Simulation summary

At the r²SCAN+U+rVV10 level, the potassium lithium nickel bromide K₂LiNiBr₆ [R3̄m] shows a states at the Fermi level per eV per atom of its element (Ni 3d) of 0.15 and a states at the Fermi level per eV per atom of its element (Br 4p) of 0.43.
According to r²SCAN with HSE06 band edges, an oxygen vacancy defect in bismuth scandium gallium oxide Bi₂ScGaO₆ [P2₁/c] (4e (0.15, 0.19, 0.45)) (remark: further charges may be stable) has a transition level above valence band (+2/0) of 2.55 eV, a transition level below conduction band (+2/0) of 1.38 eV, a transition level above valence band (0/-2) of 2.64 eV and a transition level below conduction band (0/-2) of 1.29 eV.
At the DFT-HSE06 level, a native magnesium interstitial in norsethite barium magnesium carbonate [R3̄c] (remark: further charges may be stable) shows a transition level above valence band (+2/+1) of 3.88 eV, a transition level below conduction band (+2/+1) of 2.40 eV, a transition level above valence band (+1/0) of 4.03 eV and a transition level below conduction band (+1/0) of 2.25 eV.
According to r²SCAN+rVV10 shifted to the HSE06 gap, Al₂Te₂Se [Imm2] has a computed onset above band gap of 0.34 eV, an onset of direct absorption at 10 per μm of 3.69 eV, a direct absorption at 589 nm of 0.00 per μm and an efficiency of an ideal solar cell 0.5 μm thick by direct absorption of 4.2 %.